Formula & Space group & Method & Result \\
\hline
CuAl2AsSe2 & F222 & BEEF-vdW & volume of the conventional unit cell (24 atoms) 553.1 Å³ \\
Ag2 Ge1 Hg1 Se2 Te2 & C2 & r2SCAN meta-GGA & cell volume (16 atoms) 466.2 Å³ \\
As4 Cu3 Mg1 O14 & P1 & r2SCAN+U & cell volume V 275.2 Å³; number of formula units Z 1; volume per atom 12.51 Å³ \\
B1 GdN & - & vdW-DF-cx & unit-cell volume (8 atoms) 120.5 Å³ \\
Hg2SSe & P3m1 & r2SCAN meta-GGA & unit cell volume (4 atoms) 111.7 Å³ \\
Fe4 Ge3 Nb4 Si4 & I4/mmm & r2SCAN meta-GGA & cell volume (Z = 4) 828.0 Å³; volume per atom 13.80 Å³ \\
Mo1 Se4 V1 & P$\bar{6}$m2 & rev-vdW-DF2 & unit cell volume (Z = 1) 121.6 Å³ \\
In1 Mg2 Sr1 & F$\bar{4}$3m & PET-OMAD-S (machine-learned potential) & unit cell volume 419.9 Å³; number of atoms in the cell 16; volume per atom 26.24 Å³ \\